{"compound": "MgLaB₃O₇", "space_group": "Cmme", "method": "r²SCAN shifted to the HSE06 gap", "long-wavelength index of refraction": 1.79, "electronic dielectric constant": 3.20, "refractive index n (λ = 589 nm)": 1.81, "optical birefringence (λ → ∞)": 0.030, "Δn(589 nm)": 0.032, "reciprocal dispersive power": 69}
{"compound": "trigonal barium zincate (0001)/rhombohedral boron subarsenide (011̄2)", "method": "r²SCAN+rVV10 with HSE06 band edges", "valence band discontinuity ΔEv (positive if higher in BaZnO₂) [eV]": -1.51, "conduction band discontinuity ΔEc (positive if higher in BaZnO₂) [eV]": -0.920}
{"compound": "HgPdF4", "space_group": "P21/c", "method": "r²SCAN", "average Bader volume per Hg atom [Å3]": 17.8, "average Bader volume per Pd atom [Å3]": 14.7, "average Bader volume per F atom [Å3]": 12.8}
{"compound": "InCu₉Mg₂", "space_group": "R3̄m", "method": "r²SCAN", "DOS(EF) [per eV per atom]": 0.36}
{"compound": "Ga₄In₂AsP₃Sb₂", "space_group": "C2", "method": "r²SCAN", "atomic volume [Å³/atom]": 25.1}
{"compound": "Pd₁₂Ti₃Sc", "space_group": "P4/mmm", "method": "r²SCAN", "interband ε2 at 0.5 eV": 2.2, "interband ε2 at 0.75 eV": 8.1, "interband ε2 at 1 eV": 19, "interband ε2 at 1.25 eV": 36, "interband ε2 at 1.5 eV": 46, "interband ε2 at 2 eV": 48}
{"compound": "Au₂CsSbSe₄", "space_group": "I222", "method": "r²SCAN+rVV10", "avg. Bader charge (Cs) [e]": 0.82, "avg. Bader charge (Au) [e]": -0.02, "avg. Bader charge (Sb) [e]": 1.17, "avg. Bader charge (Se) [e]": -0.49}
{"compound": "PtNiSr₃O₆(011̄2) surface", "space_group": "R3̄c", "system": "outermost layer O, subsurface Sr, from the bulk band edges", "method": "r²SCAN+U", "surface EA [eV]": 2.06}